First-principles data

| compound | symmetry | system | functional | result |
|---|---|---|---|---|
| AuCu$_3$Ba$_2$Sb$_4$ | P-4m2, no. 115 | antimony-121 Mössbauer spectra | r2SCAN | mean isomer shift against InSb -0.03 mm/s |
| CeSiBO5 | P31 | - | r²SCAN+U | distance to the next valence band of its spin 0.00 eV; distance to the valence top of the other spin 2.23 eV |
| ordered In$_{0.75}$Ga$_{0.25}$Sb | P-43m, no. 215 | (210) surface, terminated by a half layer of InGa over Sb | r²SCAN+rVV10 | surface energy 0.77 J/m² |
| GdSr$_2$SbO$_6$ | P2$_1$/c, no. 14 | - | r2SCAN | elastic constant (C46) 6.5 GPa |